First-principles data

mercury chromite (HgCr$_2$O$_4$) in I4$_1$/amd ((100) in-plane biaxial strain of -3%) was studied in r2SCAN meta-GGA (remark: doubtful), where its energy relative to the unstrained cell equals 15.93 meV/atom.